Simulation summary

[r2SCAN meta-GGA] BaGe3Ir (I4mm): width of hyperbolic range = 0.00 eV, mean interband ε2 from 800 to 2500 nm = 40
[r2SCAN meta-GGA] Ag3Al5Ca2 (P-4m2): width of hyperbolic range = 0.00 eV, mean interband ε2 from 800 to 2500 nm = 29
[r2SCAN meta-GGA] CuPdY (Cmcm): width of hyperbolic range = 0.00 eV, mean interband ε2 from 800 to 2500 nm = 37
[r2SCAN meta-GGA] Al4AuPt3Y2 (P-4m2): width of hyperbolic range = 0.00 eV, mean interband ε2 from 800 to 2500 nm = 37
[r2SCAN meta-GGA] BaScZn2 (P4/mmm): width of hyperbolic range = 0.00 eV, mean interband ε2 from 800 to 2500 nm = 24
[r2SCAN meta-GGA] Cu2In5Sc4 (P2/m): width of hyperbolic range = 0.00 eV, mean interband ε2 from 800 to 2500 nm = 37
[r2SCAN meta-GGA] Ir4LaSc5 (P4/mmm): width of hyperbolic range = 0.00 eV, mean interband ε2 from 800 to 2500 nm = 60
[r2SCAN meta-GGA] AlMg2Ni2 (C2/c): width of hyperbolic range = 0.00 eV, mean interband ε2 from 800 to 2500 nm = 49